Simulation summary

Y2Ni5Si4 in Fmmm by DFT-r2SCAN -> Bader volume averaged over Y sites 14.9 Å^3, Bader volume averaged over Ni sites 14.7 Å^3, Bader volume averaged over Si sites 14.4 Å^3
monoclinic OsYGeSi in P21/m, no. 11 by DFT-r2SCAN -> Bader volume averaged over Y sites 15.8 Å^3, Bader volume averaged over Os sites 23.8 Å^3, Bader volume averaged over Ge sites 24.0 Å^3, Bader volume averaged over Si sites 10.4 Å^3
SrGa6 in P4/mmm by DFT-r2SCAN -> Bader volume averaged over Sr sites 18.9 Å^3, Bader volume averaged over Ga sites 21.2 Å^3
Tl3Sr2USe6 in C2/m by r2SCAN+rVV10 -> Bader volume averaged over Tl sites 31.9 Å^3, Bader volume averaged over Sr sites 19.6 Å^3, Bader volume averaged over U sites 19.9 Å^3, Bader volume averaged over Se sites 35.7 Å^3
hexagonal Hf4SiC2As in P-6m2, no. 187 by DFT-r2SCAN -> Bader volume averaged over Hf sites 12.7 Å^3, Bader volume averaged over Si sites 23.2 Å^3, Bader volume averaged over C sites 14.4 Å^3, Bader volume averaged over As sites 22.2 Å^3
Co-1212 (CoCu2YSr2O7) by r2SCAN+U -> Bader volume averaged over Sr sites 16.3 Å^3, Bader volume averaged over Y sites 11.8 Å^3, Bader volume averaged over Cu sites 9.6 Å^3, Bader volume averaged over Co sites 10.7 Å^3, Bader volume averaged over O sites 13.3 Å^3
tetragonal Han blue in P4/ncc, no. 130 by r2SCAN+U -> Bader volume averaged over Ba sites 24.4 Å^3, Bader volume averaged over Cu sites 14.1 Å^3, Bader volume averaged over Si sites 2.8 Å^3, Bader volume averaged over O sites 17.5 Å^3
SiSe2 in P21/c by r2SCAN+rVV10 -> Bader volume averaged over Si sites 8.4 Å^3, Bader volume averaged over Se sites 36.4 Å^3
rhombohedral Zr5Sc3N8 in R-3m, no. 166 by DFT-r2SCAN -> Bader volume averaged over Sc sites 8.9 Å^3, Bader volume averaged over Zr sites 11.3 Å^3, Bader volume averaged over N sites 13.2 Å^3
orthorhombic CuBi2AgSe4 in Pmn21, no. 31 by r2SCAN+rVV10 -> Bader volume averaged over Ag sites 23.5 Å^3, Bader volume averaged over Bi sites 30.4 Å^3, Bader volume averaged over Cu sites 15.5 Å^3, Bader volume averaged over Se sites 32.3 Å^3
La6IrCl11 in C2/m by r2SCAN+rVV10 -> Bader volume averaged over La sites 22.1 Å^3, Bader volume averaged over Ir sites 36.3 Å^3, Bader volume averaged over Cl sites 29.0 Å^3
monoclinic Nb2Mg3O8 in C2/m, no. 12 by DFT-r2SCAN -> Bader volume averaged over Mg sites 4.6 Å^3, Bader volume averaged over Nb sites 11.1 Å^3, Bader volume averaged over O sites 14.6 Å^3
monoclinic C18H16Br2N4 in P21/c, no. 14 by r2SCAN+rVV10 -> Bader volume averaged over C sites 10.1 Å^3, Bader volume averaged over H sites 6.3 Å^3, Bader volume averaged over N sites 15.1 Å^3, Bader volume averaged over Br sites 34.5 Å^3
orthorhombic In5Ag4Ca2 in Immm, no. 71 by DFT-r2SCAN -> Bader volume averaged over Ca sites 15.3 Å^3, Bader volume averaged over Ag sites 23.4 Å^3, Bader volume averaged over In sites 26.0 Å^3
hexagonal GaCrMoC in P-6m2, no. 187 by DFT-r2SCAN -> Bader volume averaged over Mo sites 13.7 Å^3, Bader volume averaged over Cr sites 9.8 Å^3, Bader volume averaged over Ga sites 16.8 Å^3, Bader volume averaged over C sites 9.7 Å^3
orthorhombic Fe5O7F3 in Pmn21, no. 31 by r2SCAN+U -> Bader volume averaged over Fe sites 7.4 Å^3, Bader volume averaged over O sites 12.4 Å^3, Bader volume averaged over F sites 11.8 Å^3